Calculated properties

According to DFT-r2SCAN, TiAl8 (I4/mmm) has a unit cell volume (Z = 2) of 287.4 Å³.